Computed values

## Mg5SiSb2 [I-4m2]
r2SCAN meta-GGA results
total magnetic moment: 0.00 μB per formula unit

## rhombohedral Ba₆Cr₅SiO₁₆ [No. 155]
r²SCAN+U results
total magnetic moment: 0.00 μB per formula unit

## tetragonal Be₂SeS [No. 115]
r2SCAN meta-GGA results
total magnetic moment: 0.00 μB per formula unit

## monoclinic Sc₃AsTe₂ [No. 12]
r2SCAN meta-GGA results
total magnetic moment: 0.00 μB per formula unit

## tetragonal Mn₆SnGe [No. 123]
revPBE results
remark: not the ground state
total magnetic moment: 12.71 μB per formula unit

## triclinic Sr₂BiNbO₆ [No. 1]
r2SCAN meta-GGA results
total magnetic moment: 0.00 μB per formula unit

## monoclinic Gd₂O₅ [No. 12]
r²SCAN+rVV10 results
total magnetic moment: 0.00 μB per formula unit

## LuTiO3 [Pnma]
r²SCAN+U results
total magnetic moment: 1.0 μB per formula unit

## tetragonal NaFeI₄ [No. 82]
GGA-PBEsol results
total magnetic moment: 0.00 μB per formula unit

## cubic K₂TlSbS₃ [No. 198]
GGA-PBEsol results
total magnetic moment: 0.00 μB per formula unit

## tetragonal CaB₄ [No. 127]
r2SCAN meta-GGA results
total magnetic moment: 0.00 μB per formula unit

## VTaO4 [I-4m2]
PBE+U results
remark: other calculations of this phase find no net moment
total magnetic moment: 2.00 μB per formula unit

## BaLaBi [I4/mmm]
r²SCAN+rVV10 results
remark: the magnetic order is undecided
total magnetic moment: 0.83 μB per formula unit

## monoclinic Ac₂C₂N [No. 12]
r2SCAN meta-GGA results
total magnetic moment: 0.00 μB per formula unit

## cubic CoRh₇ [No. 225]
TM results
remark: not the ground state
total magnetic moment: 3.58 μB per formula unit

## MnCoRuSb [F-43m]
r2SCAN meta-GGA results
total magnetic moment: 5.02 μB per formula unit

## orthorhombic ScNi₆Al₆ [No. 71]
r2SCAN meta-GGA results
total magnetic moment: 0.46 μB per formula unit

## orthorhombic Zr₄PtSi₂ [No. 65]
r2SCAN meta-GGA results
total magnetic moment: 0.00 μB per formula unit

## orthorhombic RbGdSiSe₄ [No. 19]
PBE+U results
remark: another spin order may be lower
total magnetic moment: 7.0 μB per formula unit

## monoclinic TcP₂O₆ [No. 15]
r2SCAN meta-GGA results
total magnetic moment: 0.00 μB per formula unit

## Cu3NiO6 [Cmmm]
r2SCAN meta-GGA results
remark: the magnetic order is undecided
total magnetic moment: 2.16 μB per formula unit

## MgGa2O2 [P3m1]
r2SCAN meta-GGA results
total magnetic moment: 0.00 μB per formula unit

## monoclinic NiF₅ [No. 15]
r²SCAN+D3(BJ) results
remark: another spin order may be lower
total magnetic moment: 1.00 μB per formula unit

## triclinic RbCu₃Ni₄(P₂O₆F)(P₂O₇)₃ [No. 1]
r²SCAN+U results
remark: the magnetic order is undecided
total magnetic moment: 1.00 μB per formula unit

## cubic HfV₂O₇ [No. 205]
r2SCAN meta-GGA results
total magnetic moment: 0.00 μB per formula unit

## trigonal Ta₂H [No. 164]
r2SCAN meta-GGA results
total magnetic moment: 0.00 μB per formula unit

## wurtzstannite Cu₂ZnSnS₄
HSE06 hybrid DFT results
total magnetic moment: 0.00 μB per formula unit

## rhombohedral Bi₈Se₃ [No. 166]
r²SCAN+D4 results
total magnetic moment: 0.00 μB per formula unit

## tetragonal La₅AsSe₄ [No. 139]
r²SCAN+rVV10 results
total magnetic moment: 0.00 μB per formula unit

## CsRb2I3 [Immm]
HSEsol results
total magnetic moment: 0.00 μB per formula unit

## monoclinic Ba₂VSeS₃ [No. 4]
r2SCAN meta-GGA results
remark: another spin order may be lower
total magnetic moment: 1.00 μB per formula unit

## tetragonal ThCuPO [No. 129]
r²SCAN+rVV10 results
total magnetic moment: 0.00 μB per formula unit